orthorhombic Zn$_2$NCl (Pna2$_1$)
functional: r2SCAN+rVV10
total magnetic moment: 0.00 μB/formula unit

W3VN4 (P3m1)
functional: PBEsol
total magnetic moment: 0.20 μB/formula unit

orthorhombic LaNi$_7$In$_6$ (Ibam)
functional: PBE
total magnetic moment: 0.00 μB/formula unit

monoclinic europium(III) tungstate (Eu$_2$W$_3$O$_{12}$) (C2/c)
functional: revPBE+D3
remark: D3 may have made this false
total magnetic moment: 12.00 μB/formula unit

SrMo2O4 (I41/amd)
functional: HSE06
total magnetic moment: 0.00 μB/formula unit

orthorhombic MnCo$_4$Al$_3$ (Pmmm)
functional: r2SCAN
total magnetic moment: 4.65 μB/formula unit

tetragonal Ti$_9$NbAl$_2$ (P4/mmm)
functional: r2SCAN
total magnetic moment: 0.00 μB/formula unit

monoclinic Ag$_2$CoNiF$_7$ (C2/m)
functional: r2SCAN
remark: another spin order may be lower
total magnetic moment: 4.00 μB/formula unit

tetragonal RhNi$_3$Pd$_2$ (P4/mmm)
functional: r2SCAN
remark: another spin order may be lower
total magnetic moment: 4.26 μB/formula unit

tetragonal Cs$_2$Cu$_2$HfTe$_4$ (P4$_2$/mcm)
functional: PBE
total magnetic moment: 0.00 μB/formula unit

trigonal MnVP$_2$ (P$\bar{3}$m1)
functional: revPBE
remark: other calculations of this phase find no net moment
total magnetic moment: 1.72 μB/formula unit

tetragonal Na$_2$TiN$_2$ (P4$_2$/mcm)
functional: HSE06
total magnetic moment: 0.00 μB/formula unit

monoclinic MoIr$_3$Co$_2$ (C2/m)
functional: PBEsol
remark: another spin order may be lower
total magnetic moment: 1.93 μB/formula unit

rhombohedral Hg$_3$Co$_3$B$_4$O$_{12}$ (R3)
functional: PBE+U
remark: another spin order may be lower
total magnetic moment: 2.99 μB/formula unit

orthorhombic diholmium trisulfide (Ho$_2$S$_3$) (Pnma)
functional: HSE06+D3
remark: 4f moments left out
total magnetic moment: 0.00 μB/formula unit

tetragonal Ta$_4$FeRu$_3$ (I4/mmm)
functional: r2SCAN
total magnetic moment: 2.38 μB/formula unit